[DFT (r2SCAN)] MgNi₄P₃ [P4/mmm]: net magnetic moment = 0.0 μB per atom